Simulation summary

1. W₃TiMgN₆ [#1], (001) facet: RPBE RPBE adsorption energy of O -0.43 eV